1. OsAgCsBr₆ in P312, trigonal: r2SCAN+rVV10 number of 5p electrons per cesium atom in filled states 6.0, centroid of the occupied Cs 5p PDOS (E_VBM = 0) -8.13 eV, number of 4d electrons per silver atom in filled states 9.9, centroid of the occupied Ag 4d PDOS (E_VBM = 0) -2.48 eV, number of 5d electrons per osmium atom in filled states 6.3, centroid of the occupied Os 5d PDOS (E_VBM = 0) -3.28 eV
2. C₁₃H₁₆N₂O₃ in P-1, triclinic: r2SCAN+rVV10 me* (DOS) 14 mₑ, electron effective density of states (Nc) at 300 K 1.3e+21 per cm³, splitting between the lowest and second-lowest conduction bands 0.04 eV, hole eff. mass 5.9 mₑ, density-of-states mass md* for holes 5.3 mₑ, effective density of states in the valence band at 300 K 3.1e+20 per cm³
3. Al₂HgSiAs₄ in I-42m, tetragonal: HSE computed energy band gap 1.91 eV
4. C₁₁H₁₅N₃O₂ in C2/c, monoclinic: r2SCAN+rVV10 shifted to the HSE06 gap photon energy hν at the 1 per micron onset of direct absorption 3.34 eV, computed absorption onset energy minus bandgap 0.08 eV, photon energy hν at the 10 per micron onset of direct absorption 3.52 eV, direct absorption coefficient at 589 nm 0.00 per μm, ideal PCE at 0.5 μm absorber thickness (direct transitions only) 2.1 %
5. SnI2 in P3m1, on the lattice of PbI2: rVV10 frequency of the lowest Γ-point optical mode (negative values denote imaginary frequencies) 14.65 cm-1
6. BaPt2S3 in P41212, at 600 K: r²SCAN 3rd-order/2nd-order force ratio in percent for thermal displacements with classical statistics 23, % of heat-carrying phonon scattering from 4ph processes 18, percentage of lattice thermal conductivity from wave-like tunnelling 32
7. Zr3Pd2ZnAl3 in P-62m: r²SCAN reflectance (λ = 450 nm) 56 %, reflectance (λ = 550 nm) 55 %, reflectance (λ = 633 nm) 59 %, reflectance (λ = 650 nm) 60 %
8. Bi₂SmO₄I in P4/mmm, tetragonal: r²SCAN number of 5d electrons per samarium atom in filled states 1.1, centroid of the occupied Sm 5d PDOS (E_VBM = 0) -3.18 eV, number of 6s electrons per bismuth atom in filled states 1.7, centroid of the occupied Bi 6s PDOS (E_VBM = 0) -8.67 eV, number of 6p electrons per bismuth atom in filled states 1.5, centroid of the occupied Bi 6p PDOS (E_VBM = 0) -3.65 eV